Computed values

We ran r2SCAN meta-GGA on Sc2CdGa (Fm-3m) and found that its conventional cell volume is 322.9 Å³ and its number of formula units Z is 4.

We ran r2SCAN meta-GGA on CuPtSb (F-43m) and found that its conventional cell volume (12 atoms) is 226.2 Å³.

We ran GGA-PBEsol on ZrTi3O8 (I-42m) and found that its conventional cell volume is 242.8 Å³ and its number of formula units Z is 2.

We ran r2SCAN meta-GGA on Eu2Tc2O7 (Fd-3m) and found that its conventional cell volume is 1111 Å³ and its number of atoms in the cell is 88.